Calculated properties

2H-copper scandium oxide (CuScO2) (P6₃/mmc) by PBEsol => S(298.15 K) 89.76 J/(mol K)